Simulation summary

r²SCAN with HSE06 band edges gives an interstitial hydrogen atom (H(i)) in CaGeSiO5 (space group No. 15) (at the chemical potential limit most favorable to the defect) (remark: further charges may be stable) a defect formation energy ΔHD,q (q = +1, EF = EV) of -1.93 eV and a defect formation energy ΔHD,q (q = -1, EF = EV) of 7.13 eV. HSE06 with spin–orbit coupling gives conduction electrons in Zn2CdO3 (space group No. 9) a thermopower S with 1e+18 carriers/cm³ at 300 K of -295 μV K⁻¹, a thermopower S with 1e+19 carriers/cm³ at 300 K of -123 μV K⁻¹ and a thermopower S with 1e+20 carriers/cm³ at 300 K of -33 μV K⁻¹. r²SCAN shifted to the HSE06 gap predicts that PuNa3O4 (space group No. 65) has a refractive index extrapolated to infinite wavelength of 1.84, a high-frequency relative permittivity of 3.39, a refractive index at a wavelength of 589 nm of 1.88, an optical anisotropy Δn in the long-wavelength limit of 0.249, a birefringence (λ = 589 nm) of 0.268 and a νd of 29. r²SCAN+rVV10 predicts that SnLiAs (space group No. 166) has a N(EF) including spin-orbit coupling of 0.03 per eV per atom. rVV10 gives MgGe2I6 (space group No. 12) a compression modulus of 19 GPa. r²SCAN+D3(BJ) predicts that a 2D form of PtLi2Br6 (space group No. 162) (2 monolayers) has a cleavage energy of 0.20 J/m2. r²SCAN+rVV10 with HSE06 band edges predicts that interstitial H in rock-salt PbSe (space group Fm-3m) has an ε(1+/1−) − Ev of 0.59 eV and an Ec − ε(1+/1−) of 0.14 eV. DFT-r2SCAN predicts that VRhIr6 (space group P4/mmm) has an ε2 at 0.5 eV excluding the intraband (Drude) term of 173, an ε2 at 0.75 eV excluding the intraband (Drude) term of 88, an ε2 at 1 eV excluding the intraband (Drude) term of 67, an ε2 at 1.25 eV excluding the intraband (Drude) term of 50, an ε2 at 1.5 eV excluding the intraband (Drude) term of 50 and an ε2 at 2 eV excluding the intraband (Drude) term of 42. DFT-r2SCAN gives RhScGe (space group No. 129) an average interband dielectric loss factor ε″ over the 800–2500 nm band of 28. DFT-r2SCAN gives AlPd8Te2 (space group No. 12) a plasma energy ħω_p of 3.61 eV, a Fermi-surface rms average of vF of 4.82 ×10⁵ m/s, an electrical resistivity times electron MFP of 19.3 ×10⁻¹⁶ Ω m², a lowest Drude plasma frequency of 3.12 eV, a ħω_p (max) of 3.85 eV and a ρλ product along the best axis of 17.2 ×10⁻¹⁶ Ω m². DFT-r2SCAN predicts that kappa-phase NiMo4Hf9 has a compression modulus of 149 GPa. r²SCAN+rVV10 gives UCI (space group No. 12) a total magnetic moment per atom of 0.00 Bohr magnetons per atom. r²SCAN+U gives BaMnS2O8 (space group No. 148) a constant-volume specific heat capacity at 298 K of 0.520 J/(g K). DFT-r2SCAN predicts that TlSc3N (space group No. 221) has an atomic volume of 17.6 Å3/atom. DFT-r2SCAN predicts that AlGaAs2(001) contacted by ytterbium has an interfacial energy per unit area (γ_int) of -2.47 J/m2. r²SCAN+U and HSE06 predicts that CrGaSbO6 (space group No. 102) has a maximum longitudinal piezoelectric coefficient e33* of 0.18 C/m2, a maximum longitudinal piezoelectric strain constant of 1.2 pC/N, a maximum shear piezoelectric coefficient d of 2.9 pC/N, a hydrostatic piezoelectric strain coefficient (magnitude) of 0.2 pC/N, a maximum g33 over all directions of 6.4 mV m/N and a highest electromechanical coupling constant K² (thickness mode) of 0.1 %. DFT-r2SCAN predicts that La2Pd6SbP (space group Pmmn) has a N(EF) including spin-orbit coupling of 0.38 per eV per atom. DFT-PBEsol gives CrAlF6 (space group P-31c) a largest local spin magnetic moment μ_spin of 2.511 μB. PBEsol+D3(BJ) gives δ-AuSn (space group P63/mmc) a DOS near EF (about ±0.2 eV) of 0.323 states/eV per atom and a ⟨vF⟩ of 11.61 10⁵ m/s. DFT-r2SCAN gives HfTiCu (space group P4/mmm) an absorption cross section per unit volume of a small sphere in water from 400 to 700 nm of 14 μm²/μm³ and an absorption cross section per unit volume of a small sphere in water from 700 to 1350 nm of 4.4 μm²/μm³. DFT-r2SCAN predicts that Sc2NiRh (space group Fm-3m) (remark: metallic, and in good metals electrons carry most of the heat) has a B/G ratio of 3.17, a vl of 5.39 km/s, a shear-wave speed cs of 2.54 km/s, a Debye sound velocity vD of 2.86 km/s, a Debye temperature (ΘD) of 337 K and a minimum lattice thermal conductivity of 0.91 W m-1 K-1. r²SCAN+rVV10 predicts that TcRb3Cl7 (space group No. 8) has a valence-band separation Ev1 − Ev2 within the VBM spin channel of 0.06 eV. DFT-r2SCAN gives ScAlB2O6 (space group No. 148) a Sc root mean square displacement (1D RMSD) at 298 K of 0.064 Å, an Al root mean square displacement (1D RMSD) at 298 K of 0.058 Å, a B root mean square displacement (1D RMSD) at 298 K of 0.063 Å and an O root mean square displacement (1D RMSD) at 298 K of 0.067 Å. Boltzmann equation in PET-MAD, on a structure that the potential relaxed and DFT didn't gives Mg3N2 (space group No. 12) (temperature: 300) a relative coherence contribution to the lattice thermal conductivity at 300 K (BTE, machine-learned potential) of 15.91 %, a proportion of heat-carrying phonon scattering due to 4-phonon interactions at 300 K (Peierls-Boltzmann equation, machine-learning force field) of 9.8 %, a MFP below which phonons contribute 50% of κ_lat at 300 K (ML potential, BTE) of 7.4 nm, a MLIP lattice thermal conductivity in the a direction at 300 K from the phonon BTE of 5.90 W m-1 K-1, a b-axis lattice thermal conductivity at 300 K (machine-learned interatomic potential, phonon BTE) of 6.33 W m-1 K-1 and a lattice thermal conductivity κL in the c direction at 300 K from the phonon BTE with a machine learning interatomic potential of 5.22 W m-1 K-1. r²SCAN+rVV10 predicts that HfCl4 (space group No. 13) has an average QTAIM atomic volume of Hf of 11.7 Å^3 and an average QTAIM atomic volume of Cl of 30.5 Å^3. DFT-r2SCAN predicts that Bi2MnZr6 (space group No. 189) has a magnitude of CQ(Bi) of 61.9 MHz and a max. NQR freq. (Bi) of 10.3 MHz. DFT-r2SCAN predicts that IrCoZr2 (space group No. 38) has a principal component of the electric field gradient at the cobalt site of 3.64 ×10²¹ V/m², an EFG asymmetry (Co) of 0.43, a magnitude of CQ(Co) of 37.0 MHz and a max. NQR freq. (Co) of 7.78 MHz. r²SCAN+rVV10 predicts that glassy AsTeSe (atomic ratio As:Te:Se = 5:25:70) (remark: a learned potential made the glass; its conductivities tend to be high) has a 300 K min. thermal conductivity (Cahill-Pohl) of 0.22 W m-1 K-1, a Cahill-Pohl lower limit to the thermal conductivity at high T of 0.22 W m-1 K-1, a longitudinal sound velocity of 1.96 km/s and a transverse speed of sound of 1.03 km/s. DFT-HSE06 predicts that Au3Al (space group P4/mmm) has a wavenumber of the lowest-lying optical phonon at the Brillouin zone centre (negative if imaginary) of 35.35 cm^-1. r²SCAN+rVV10 gives IrLaSr2 (space group No. 38) a plasma energy ħω_p of 2.36 eV, a Fermi-surface rms average of vF of 3.96 ×10⁵ m/s, an electrical resistivity times electron MFP of 37.4 ×10⁻¹⁶ Ω m², a lowest Drude plasma frequency of 1.72 eV, a ħω_p (max) of 2.74 eV and a ρλ product along the best axis of 28.5 ×10⁻¹⁶ Ω m². DFT (LDA) predicts that Ni2LuB2C (space group No. 139) (+1% uniaxial deformation along [001]) has a DOS near EF (about ±0.2 eV) of 0.497 states/eV per atom, a strain energy of 0.700 meV/atom and a uniaxial tensile stress (negative in compression) of 2.690 GPa. r²SCAN+rVV10 and r²SCAN gives AlInSrS4 (space group No. 63) a dimensionless Fröhlich coupling strength for electrons of 1.50, a stabilisation energy of the electron polaron of 44 meV, an electron effective mass including polaronic renormalisation of 0.39 m₀, a Fröhlich polaron coupling constant for holes of 3.43, a polaronic binding energy of a hole of 112 meV and an averaged LO-phonon energy ELO of 29 meV.